First-principles data

HSE06 run on Co4Ni(0 0 1) surface (Immm), 12.2 Å film (remark: doubtful: it includes the strain energy of another functional's geometry) finished: surface energy per unit area = 2.34 J/m2
HSE06 run on Mg0.44Al0.29Si0.27O1.42 glass (remark: a learned potential made the glass) finished: computed energy gap including band tails = 5.242 eV
r2SCAN+rVV10 and r2SCAN run on Sr2Sb2O2Te3 (C2/m) finished: wavenumber of the most intense infrared band = 52 cm⁻¹, IIR of the strongest band = 1978 km/mol, summed IR intensity ΣI_IR = 6559 km/mol, maximum polar-mode LO frequency ωLO = 592 cm⁻¹
HSE06 run on 2H-WSe2 (P63/mmc), W-site vacancy neighboring W-site Re (remark: the donor level of Re_W is probably too deep) finished: complex binding energy (isolated defects minus complex) for EF at the VBM = 0.13 eV, complex binding energy (isolated defects minus complex) for EF at midgap = 0.83 eV, complex binding energy (isolated defects minus complex) for EF at the CBM = 1.03 eV, complex binding energy (isolated defects minus complex) for neutral pair from neutral constituents = 1.22 eV
HSE06 with spin–orbit coupling run on Cu2GaBS4 (I-4), holes finished: Seebeck coefficient at 600 K and a carrier concentration of 1e+18 cm⁻³ = 727 μV/K, Seebeck coefficient at 600 K and a carrier concentration of 1e+19 cm⁻³ = 529 μV/K, Seebeck coefficient at 600 K and a carrier concentration of 1e+20 cm⁻³ = 335 μV/K, Seebeck coefficient at 600 K and a carrier concentration of 1e+21 cm⁻³ = 163 μV/K
r2SCAN+rVV10 shifted to the HSE06 gap run on C12H16N6NiO2S2 (P-1) finished: refractive index n for 589 nm light polarised at 37° to the c axis = 1.72, refractive index at 589 nm in a direction 38° from the b axis = 1.82, refractive index n for 589 nm light polarised at 53° to the c axis = 1.96
r²SCAN run on Na2UTe2O10 (C2/m) finished: energy above the convex hull = 28 meV/atom, energy of cohesion = 4.57 eV/atom, theoretical density = 5.55 g/cm^3, energy of formation including the spin-orbit interaction = -1.869 eV/atom
MACE-MPA-0 (machine-learned potential) run on YScBi2O8 (P2) finished: E_form = -2.13 eV/atom
r²SCAN run on ZnCN2 (I-42d) finished: m* of holes parallel to the (001) plane = 4.8 mₑ, mh* along c = 1.1 mₑ
r2SCANh run on Li8CaMg7P8 (F-43m) finished: volume = 18.5 Å3/atom
r2SCAN+rVV10 run on Rh(111)/CaMoO4(001) (scheelite type) interface finished: metal–substrate distance = 1.98 Å
r²SCAN run on La2O2(O2) (C2/m), self-trapped hole (STH) finished: polaron binding energy = 0.96 eV, height of the level above the top of the valence band = 2.10 eV, energy cost of the lattice distortion = 1.14 eV, migration barrier = 0.33 eV